First-principles data

| formula | symmetry | theory | result |
|---|---|---|---|
| O12P3TiV | R3c, No. 161 | r2SCAN | electron mass m* in the basal (ab) plane 5.5 m_0; electron effective mass along [001] 4.4 m_0 |
| BrCl3HgK2 | R-3m, No. 166 | r2SCAN+rVV10 | electron mass m* in the basal (ab) plane 0.51 m_0; electron effective mass along [001] 0.46 m_0 |
| Li2CeCmMo4O16 | P-4, No. 81 | r2SCAN+U | electron mass m* in the basal (ab) plane 1.4 m_0 |
| Ba2O6PuRb | P21/c, No. 14 | r2SCAN | electron m* at 8° relative to the a axis 25 m_0; effective electron mass in the b direction 32 m_0 |
| BrCsF3Sb | P-1, No. 2 | r2SCAN | electron m* at 12° relative to the a axis 0.71 m_0; conduction-band effective mass 18° off the ac-plane normal 1.2 m_0; electron effective mass in a direction tilted 12 degrees from the perpendicular to the ab plane 3.5 m_0 |
| C18H18ClN3O4 | P1, No. 1 | r2SCAN+rVV10 | electron m* at 2° relative to the a axis 3.4 m_0; m_e* at 6° from b 37 m_0 |
| Ag2MnSe4Sn | Pmn21, No. 31 | r2SCAN+rVV10 | electron effective mass along a 0.15 m_0; electron effective mass along [001] 0.15 m_0; effective electron mass in the b direction 0.18 m_0 |
| Li2SeI6 | R-3 | r2SCAN+rVV10 | electron mass m* in the basal (ab) plane 1.9 m_0; electron effective mass along [001] 1.6 m_0 |
| O3Rb3SV | R3c, No. 161 | r2SCAN+rVV10 | electron mass m* in the basal (ab) plane 6.7 m_0; electron effective mass along [001] 9.6 m_0 |
| KNdTe4 | P4/nbm | r2SCAN+rVV10 | electron mass m* in the basal (ab) plane 0.36 m_0; electron effective mass along [001] 6.6 m_0 |
| CrPSe3 | P21/m, No. 11 | r2SCAN+rVV10 | electron m* at 6° relative to the a axis 0.63 m_0; electron effective mass in a direction tilted 6 degrees from the perpendicular to the ab plane 1.6 m_0; effective electron mass in the b direction 2.2 m_0 |
| AlGaIn2Se6 | C2/c, No. 15 | r2SCAN+rVV10 | electron mass in a direction 16° away from the perpendicular to the b–c plane 0.29 m_0; electron effective mass in a direction tilted 16 degrees from the c axis 0.31 m_0; effective electron mass in the b direction 0.34 m_0 |
| Li2OS2Si | Cmc21, No. 36 | r2SCAN | electron effective mass along a 0.56 m_0; electron effective mass along [001] 1.1 m_0; effective electron mass in the b direction 1.6 m_0 |
| AtCa2LiO6 | R-3, No. 148 | r2SCAN | electron mass m* in the basal (ab) plane 1.4 m_0; electron effective mass along [001] 0.64 m_0 |
| CsF6Rh | R-3, No. 148 | r2SCAN | electron mass m* in the basal (ab) plane 34 m_0; electron effective mass along [001] 36 m_0 |
| Rb2TaNiS4 | Fddd | r2SCAN+rVV10 | effective electron mass in the b direction 5.5 m_0; electron effective mass along a 7.8 m_0 |